Compound	Symmetry	System	Method	Remark	Result
TiO2 glass	-	Cu_Ti	DFT-HSE06	this method missed its lab check; a learned potential made the glass	SD of vertical charge transition level from E_VBM across defect sites (q: -1 → -2) 0.07 eV; SD of vertical charge transition level from E_VBM across defect sites (q: -2 → -1) 0.08 eV; SD of vertical charge transition level from E_VBM across defect sites (q: -3 → -2) 0.36 eV
tetragonal FeHf5Zn4	P4/mmm, tetragonal	-	DFT-r2SCAN	-	site-projected magnetic moment of Fe 1.63 Bohr magnetons
monoclinic CCdCr2	Cm, monoclinic	spins up-up-down	rVV10	doubtful	maximum local spin moment 0.060 Bohr magnetons
orthorhombic CuPPtS2	Cmc21, orthorhombic	-	DFT-r2SCAN	-	first moment of the normalized phonon density of states 251 cm-1; Debye characteristic temperature from the first moment of the phonon spectrum 482 K; maximum phonon gap width Δω_max 54 cm-1; ZPE 46.7 meV atom⁻¹; mass-specific isochoric heat capacity at 298 K 0.306 J/g·K